Calculated properties

Al(111)/Ca3BiN(110) interface, coincidence cell 2 by r²SCAN+rVV10 -> minimum distance across the interface d_min 2.93 Å, interface dipole 1.85 eV
CaYSe2 [P4/mmm] by DFT-LDA -> electronic density of states near the Fermi level (within about 0.4 eV) 0.311 states/eV per atom